First-principles data

| compound | space group | functional | result |
|---|---|---|---|
| MoIBr<sub>3</sub> | C2/m | r²SCAN+U+rVV10 | unit cell volume 603.6 Å³; number of atoms in the cell 20 |
| Ag<sub>2</sub>HgGeSeS<sub>3</sub> | Cm | r2SCAN meta-GGA | unit cell volume (16 atoms) 382.1 Å³ |
| Cs<sub>2</sub>CaI<sub>4</sub> | I4/mmm | r²SCAN+rVV10 | unit cell volume (14 atoms) 698.0 Å³; volume per atom 49.86 Å³ |
| TaNb4N5 | Amm2 | AM05 | unit cell volume 215.1 Å³; number of formula units Z 2 |
| ordered WSe<sub>1.25</sub>S<sub>0.25</sub>Te<sub>0.5</sub> | Cm | rVV10 | unit cell volume (24 atoms) 538.6 Å³ |
| Ca<sub>2</sub>PdCu<sub>3</sub>As<sub>4</sub> | P-4m2 | r2SCAN meta-GGA | unit cell volume (10 atoms) 179.7 Å³; volume per atom 17.97 Å³ |
| GeSbSe | Pnna | HSE06+D3 | unit cell volume 667.9 Å³; number of formula units Z 8 |
| Ti<sub>2</sub>Ni<sub>4</sub>SnGa | P4/mmm | GGA-PBEsol | unit cell volume (Z = 1) 106.1 Å³ |
| LaAu | Pnma | r2SCAN meta-GGA | unit cell volume 220.9 Å³; number of formula units Z 4 |
| WSi<sub>3</sub>C<sub>4</sub> | Amm2 | HSE06 hybrid DFT | unit cell volume (Z = 2) 176.5 Å³ |
| orthorhombic indium orthovanadate | - | PET-OMAD-S (machine-learned potential) | unit cell volume (24 atoms) 326.8 Å³ |
| Pd<sub>4</sub>In<sub>3</sub>Sn<sub>2</sub>Sb | P3m1 | PET-OMat-S (machine-learned potential) | unit cell volume 220.9 Å³; number of atoms in the cell 10; volume per atom 22.09 Å³ |
| C<sub>2</sub>H<sub>6</sub>Cl<sub>5</sub>SeTa | Cmc2<sub>1</sub> | HSE06+D3 | unit cell volume 1082 Å³; number of atoms in the cell 60 |
| BiSbTe2S | P2/m | r²SCAN+D3(BJ) | unit cell volume (Z = 2) 308.6 Å³ |
| TiW<sub>2</sub>N<sub>3</sub> | P-62c | r2SCAN meta-GGA | unit cell volume 118.7 Å³; number of atoms in the cell 12 |
| LiMnCl<sub>3</sub> | R-3 | SevenNet-0 (machine-learned potential) | unit cell volume (hexagonal axes) 634.3 Å³; number of atoms in the cell 30 |
| LaScMo<sub>10</sub> | I4/mmm | r2SCAN meta-GGA | unit cell volume 408.3 Å³; number of atoms in the cell 24; volume per atom 17.01 Å³ |
| Zn<sub>2</sub>MnBr<sub>6</sub> | Ibam | r²SCAN+U+rVV10 | unit cell volume 1102 Å³; number of formula units Z 4 |
| NaAsSSe | R3m | GGA-PBE | unit cell volume (hexagonal axes, Z = 3) 264.8 Å³ |
| Na<sub>2</sub>LaScSeS<sub>3</sub> | Pm | MACE-MPA-0 (machine-learned potential) | unit cell volume (8 atoms) 192.6 Å³ |
| Ga<sub>8</sub>P<sub>3</sub>As<sub>5</sub> | Amm2 | r2SCAN meta-GGA | unit cell volume 696.2 Å³; number of formula units Z 2 |
| Cr<sub>2</sub>MnGe | I4/mmm | r2SCAN meta-GGA | unit cell volume 220.3 Å³; number of atoms in the cell 16 |
| NbFe<sub>6</sub>Ir | P4/mmm | r2SCAN meta-GGA | unit cell volume (8 atoms) 103.1 Å³; volume per atom 12.88 Å³ |
| ordered AlP<sub>0.5</sub>Sb<sub>0.5</sub> | I-42d | r2SCAN meta-GGA | unit cell volume (16 atoms) 392.8 Å³ |
| Li<sub>2</sub>BaHfS<sub>4</sub> | I-42m | r2SCAN meta-GGA | unit cell volume 384.8 Å³; number of atoms in the cell 16; volume per atom 24.05 Å³ |
| ScZr2Tc | Fm-3m | r2SCAN meta-GGA | unit cell volume 317.1 Å³; number of formula units Z 4; volume per atom 19.82 Å³ |
| Ba<sub>2</sub>SeH<sub>2</sub> | I4/mmm | HISS | unit cell volume 240.7 Å³; number of atoms in the cell 10 |
| La<sub>2</sub>OSe<sub>2</sub> | P2<sub>1</sub>/c | GGA-PBEsol | unit cell volume (20 atoms) 476.8 Å³ |
| zinc(II) sulfide | Pmmn | r2SCAN meta-GGA | unit cell volume 255.1 Å³; number of atoms in the cell 12 |
| Ag<sub>2</sub>CdO<sub>4</sub> | P-1 | r2SCAN meta-GGA | unit cell volume 103.9 Å³; number of atoms in the cell 7 |
| Cu4PtNi2Al | R-3m | GGA-PBEsol | unit cell volume (hexagonal axes) 285.1 Å³; number of atoms in the cell 24 |
| AgBGeO<sub>4</sub> | I-4 | r2SCAN meta-GGA | unit cell volume (Z = 2) 167.6 Å³; volume per atom 11.97 Å³ |